DFT results

Task: estimate the r2SCAN meta-GGA result for Ag1 Au6 Nb1 (C2/m).
Answer: unit cell volume 279.2 Å³ and number of formula units Z 2

Q: What does PET-MAD-S 1.6 (machine-learned potential) give for As1 Cu1 In2 Se2 (I-4m2)?
A: The unit cell volume (12 atoms) is 309.5 Å³.

Q: What does HSE06+D3 give for Cl2 Hf1 S2 (C2/m)?
A: The unit cell volume (Z = 4) is 472.4 Å³.

Q: What does PET-OMAD-S (machine-learned potential) give for Cu1 Hf3 Te2 Ti3 (P-62m)?
A: The unit cell volume (9 atoms) is 169.9 Å³.

Task: estimate the r2SCAN+SOC result for MgAu2SnSSe3 (Cm).
Answer: unit cell volume (Z = 2) 413.8 Å³

Task: estimate the PET-OMAD-S (machine-learned potential) result for Al1 C2 W3 (P63/mmc).
Answer: unit cell volume (12 atoms) 146.0 Å³

Q: What does r2SCAN meta-GGA give for La3SnSb2 (Immm)?
A: The unit cell volume is 424.8 Å³ and the number of atoms in the cell is 12.

Task: estimate the r2SCAN meta-GGA result for In4Al2SbAs5 (P3m1).
Answer: unit cell volume (Z = 1) 331.3 Å³

Q: What does r2SCAN meta-GGA give for C2 O1 Zr8 (C2/m)?
A: The unit cell volume is 399.3 Å³, the number of formula units Z is 2 and the volume per atom is 18.15 Å³.

Q: What does r2SCAN+rVV10 give for Cs1 S2 Se1 Ti1 (P-1)?
A: The unit cell volume (10 atoms) is 297.2 Å³.

Q: What does r2SCAN meta-GGA give for ZnIr2Te4 (Fd-3m)?
A: The unit cell volume (56 atoms) is 1423 Å³.

Q: What does r2SCAN meta-GGA give for Ba1 La1 O2 (R-3m)?
A: The unit cell volume (hexagonal axes, Z = 3) is 227.4 Å³ and the volume per atom is 18.95 Å³.